Compound, Theory, Linear pressure coefficient of Eg [meV/GPa], Theoretical volumetric deformation potential of the energy gap [eV], Theoretical derivative of the smallest direct gap with respect to ln V [eV], Hydrostatic bulk modulus [GPa], experiment
altaite (lead(II) telluride), r2SCAN+rVV10, -48.5, 2.17, 2.17, 44.7, "pressure slope of the gap -70 meV/GPa, bulk modulus 41 GPa (cubic, polycrystal, 293 K)"